Calculated properties

With r2SCAN with HSE06's opening, we obtain for amorphous SiO2/largely crystalline HfO2 with an oxide layer of 75% Ba and 25% W (remark: a learned potential made the glass) a calculated E_g(slab) of 4.349 eV.

With r2SCAN with HSE06's opening, we obtain for amorphous SiO2/largely crystalline HfO2 with a mixed oxide layer of 75% Pr and 25% Ba (remark: a learned potential made the glass; 4f levels left out) a calculated E_g(slab) of 4.862 eV.